Computed values

Task: estimate the GW (G₀W₀@r²SCAN) result for Ge1 Pt2 Si1 Ti2 (space group #160) (-0.75% axial strain in the [0001] direction).
Answer: calculated minimum vertical band gap 1.801 eV